First-principles data

ZrMnGe in I4/mmm, #139 by DFT-PBEsol => cell volume 190.5 Å³, number of formula units Z 4